Computed values

When ML SnSe/NbS2 is calculated with r2SCAN+rVV10, the work per unit area to rigidly separate the interface is 0.486 J/m², the interface distance d is 2.961 Å, the WF of the contact is 6.270 eV and the vacuum level with the sheet relative to that without it is -1.357 eV. When antifluorite Li2Te is calculated with r2SCAN, the theoretical lowest direct bandgap is 3.80 eV. We ran r2SCAN on a random alloy of Ba0.714Sr1.286In2O5 (Ima2) and found that its mixing enthalpy is 3.7 meV atom⁻¹, its mixing enthalpy interaction parameter is 0.073 eV per shared site, its density is 5.96 g/cm3 and its volume expansion relative to Vegard's rule is 0.1 %. We ran r2SCAN+rVV10 on ZrTa2Se6 (C2/m) and found that its imaginary part of the interband dielectric function at 3 eV is 3.4 and its imaginary part of the interband dielectric function at 5 eV is 9.9. We ran r2SCAN on Sc4NiRu2Zn intermetallic (R-3m) and found that its electronic DOS at the Fermi energy is 0.56 per eV per atom. When potassium sodium rhodium hydride (K2NaRhH6) (P-3m1) is calculated with r2SCAN shifted to the HSE06 gap, the direct absorption onset at α = 1 μm⁻¹ is 4.96 eV, the theoretical absorption edge offset above Eg is 0.51 eV, the direct absorption onset at α = 10 μm⁻¹ is 5.61 eV, the direct optical absorption coefficient α at λ = 589 nm is 0.00 per μm and the ideal PCE at 0.5 μm absorber thickness (direct transitions only) is 0.0 %. When the (10-10) surface of BaSiF6 (R-3m) (ending in F (out of 3 F) over 2 F (out of 3 F) and BaSi, from the bulk band edges) is calculated with HSE06, the VBM depth below vacuum is 10.52 eV. We ran r2SCAN with HSE06 band edges on a missing Y atom in O7S3Si2Y4 (I4_1/amd) (site 16h at 0 0.01 0.34) (remark: further charges may be stable) and found that its number of unpaired electrons in the +1 charge state is 0.00, its number of unpaired electrons in the -2 charge state is 1 and its number of unpaired electrons in the -3 charge state is 0.00. When Ca2Al3 intermetallic (Fdd2) is calculated with r2SCAN, the calcium 3d density of states at the Fermi energy per eV per calcium atom is 0.41 and the aluminum 3p density of states at the Fermi energy per eV per aluminum atom is 0.40. We ran PBEsol on rubidium copper gold oxide (Rb2CuAuO4) (Amm2) and found that its atomic volume is 20.5 Å³/atom. We ran r2SCAN+rVV10 on NaMgSnCl6 (P-31c) and found that its local magnetic moment on Sn is 0.27 μ_B and its local magnetic moment on Cl is 0.09 μ_B. We ran r2SCAN on Fe2IrSi (F-43m) and found that its density is 11.3 g/cm3. We ran r2SCAN on silver magnesium tungsten oxide (AgMg2WO6) (P2_1/c) and found that its average spin moment per Ag atom including induced moments is 0.87 μ_B. We ran r2SCAN+SOC on ScTaN2 (P63/mmc) and found that its enthalpy of formation is -1.87 eV atom⁻¹. When Mn4FeNi3 intermetallic (Pmmm) (-1% uniaxial strain along [010]) is calculated with PBEsol, the DOS near EF (about ±0.2 eV) is 0.905 states/eV per atom, the spin polarization near the Fermi level is 9.25 %, the maximum spin magnetic moment on a single atom is 3.372 μ_B, the ΔE vs. the undeformed cell is 0.596 meV atom⁻¹ and the σ (uniaxial, tension positive) is -1.661 GPa. When Li2MgS2Se2Si4 (P-3m1) is calculated with r2SCAN+rVV10 with independent particles and HSE06's gap, where absorption reaches 1 per μm (remark: 0.39 eV above the gap), the E(α = 1 μm⁻¹) is 1.85 eV. We ran r2SCAN on Sc2FeRhGa4 intermetallic (Amm2) and found that its density is 6.72 g/cm3. When G-phase Mg6Ni16Si7 is calculated with r2SCAN, the R at λ = 450 nm is 50 %, the R at λ = 550 nm is 59 %, the R at λ = 633 nm is 64 % and the R at λ = 650 nm is 65 %. When EuRuOsP2 (I-4m2) is calculated with r2SCAN, the atomic volume is 17.6 Å³/atom. When CaMg4Pd15 intermetallic (P4/mmm) is calculated with r2SCAN, the calcium 3d density of states at the Fermi energy per eV per calcium atom is 0.17 and the palladium 4d density of states at the Fermi energy per eV per palladium atom is 0.96. When potassium lithium technetium bromide (KLiTcBr6) (P-31c) is calculated with r2SCAN+rVV10, the energy above the convex hull is 52 meV atom⁻¹, the cohesive energy (E_coh) is 3.15 eV atom⁻¹ and the density is 3.75 g/cm3. We ran r2SCAN on HfPt2Ga2 (Pmmn) and found that its Bader partial charge averaged over Hf sites is 1.88 e, its Bader partial charge averaged over Pt sites is -1.46 e and its Bader partial charge averaged over Ga sites is 0.52 e. We ran HSE06 on AlBe2PSe2 (P6_3mc) and found that its atomic volume is 18.3 Å³/atom. When barium calcium rhenium nitride (Ba2CaRe2N6) (C2/m) is calculated with r2SCAN, the electron DOS effective mass is 3.2 m0, the NC (300 K) is 1.4e+20 cm⁻³, the splitting between the lowest and second-lowest conduction bands is 0.68 eV, the hole effective mass mp* is 2.5 m0, the hole density-of-states effective mass is 6.0 m0 and the valence band effective density of states Nv at room temperature is 3.7e+20 cm⁻³.